Simulation summary

G0W0@r2SCAN, with spin-orbit coupling where it matters, averaged at 300 K, over all directions run on GeO2 in Pbcn, start: r²SCAN, carriers: holes finished: average hole effective mass (G0W0) = 2.37 m_0